DFT-r2SCAN run on VCr3Si in R3m, No. 160 finished: density = 6.31 g cm⁻³, ΔE vs. competing phases = 13 meV per atom, cohesive energy = 4.22 eV/atom
DFT-r2SCAN run on KNa2FeO3 in Pnma, No. 62 finished: theoretical E_gap = 2.5 eV
DFT-r2SCAN run on NbW in Cmmm, No. 65, at 10 GPa finished: electrical resistivity at 300 K = 4 micro-ohm cm
DFT-r2SCAN run on Ta2Ni2Ru in P4/mbm, No. 127 finished: spectral reflectance R(λ) at 450 nm = 55 %, spectral reflectance R(λ) at 550 nm = 52 %, spectral reflectance R(λ) at 633 nm = 53 %, spectral reflectance R(λ) at 650 nm = 52 %
DFT-r2SCAN run on V2W3Cr4 in P-3m1, No. 164 finished: nearest-neighbour V–Cr distance = 2.54 angstrom, nearest-neighbour W–Cr distance = 2.56 angstrom
DFT-r2SCAN run on In3Sn (111) surface in Pm-3m, No. 221, 10.8 Å film finished: nearest-neighbor distance averaged over all atoms = 3.201 angstrom, slab thickness d between the centres of the outermost atoms = 7.994 angstrom, shortest interatomic distance = 3.126 angstrom
r²SCAN+rVV10 run on H2BOF3 in P2_1/c, No. 14 finished: 1s-projected electron count per H site in the occupied bands = 0.4, mean energy of the filled hydrogen 1s states measured from the valence band edge = -6.31 eV, 2p-projected electron count per B site in the occupied bands = 0.8, mean energy of the filled boron 2p states measured from the valence band edge = -4.39 eV, 2p-projected electron count per O site in the occupied bands = 4.9, mean energy of the filled oxygen 2p states measured from the valence band edge = -3.65 eV
DFT-r2SCAN run on Y2CoZnC in P4/mmm, No. 123 finished: ΔE_f = -0.4 eV/atom